Simulation summary

Task: estimate the r²SCAN+rVV10 result for Na2PdBr4 (C2/m).
Answer: cell volume V 381.4 Å³ and number of formula units Z 2

Q: What does PBEsol give for cubic SrPtSn (P2₁3, cubic)?
A: The cell volume V is 334.3 Å³ and the number of atoms in the cell is 12.

Q: What does PET-MAD-S 1.6+D3(BJ) (machine-learned potential) give for trigonal ZrSSe (P3m1, trigonal)?
A: The cell volume V is 72.04 Å³, the number of atoms in the cell is 3 and the volume per atom is 24.01 Å³.

Q: What does rev-vdW-DF2 give for orthorhombic GeS (Pmma, orthorhombic)?
A: The cell volume V is 106.4 Å³, the number of atoms in the cell is 4 and the volume per atom is 26.61 Å³.

Q: What does r²SCAN+rVV10 give for cubic BaPd₈Bi₂₄ (Pm3̄, cubic)?
A: The cell volume V (Z = 1) is 963.6 Å³ and the volume per atom is 29.20 Å³.

Q: What does PET-OMAD-S (machine-learned potential) give for monoclinic Al₈N₄AsP₃ (Cm, monoclinic)?
A: The cell volume V is 471.8 Å³ and the number of atoms in the cell is 32.

Q: What does r²SCAN give for orthorhombic CaYIr₄B₄ (F222, orthorhombic)?
A: The cell volume V (Z = 4) is 584.0 Å³.

Q: What does LDA give for tetragonal Sn₃Ge₅ (I4̄2m, tetragonal)?
A: The cell volume V is 338.1 Å³ and the number of formula units Z is 2.

Q: What does HSE06 give for Cu3Mg2SbO6 (R-3c)?
A: The cell volume V (hexagonal axes, 72 atoms) is 859.7 Å³ and the volume per atom is 11.94 Å³.

Task: estimate the r²SCAN result for tetragonal Sr₂ZrGeO₆ (I4/m, tetragonal).
Answer: cell volume V (20 atoms) 248.4 Å³

Task: estimate the PET-OMat-S (machine-learned potential) result for tetragonal ZrVNi₄Ga₂ (P4/mmm, tetragonal).
Answer: cell volume V 105.5 Å³, number of formula units Z 1 and volume per atom 13.18 Å³

Q: What does r²SCAN give for cubic TiFeZn₂ (F4̄3m, cubic)?
A: The cell volume V is 221.9 Å³ and the number of formula units Z is 4.

Q: What does PET-MAD-S 1.6 (machine-learned potential) give for trigonal WV₄C₅ (P3m1, trigonal)?
A: The cell volume V is 105.2 Å³ and the number of formula units Z is 1.

Q: What does PBEsol give for monoclinic Sr₂ZnWO₆?
A: The cell volume V is 247.8 Å³ and the number of formula units Z is 2.

Task: estimate the PBEsol result for matlockite-type BaFCl (P4/nmm, tetragonal).
Answer: cell volume V (Z = 2) 136.6 Å³

Q: What does r²SCAN give for hexagonal Zn₃BiPAs₂ (P6̄m2, hexagonal)?
A: The cell volume V (7 atoms) is 186.1 Å³.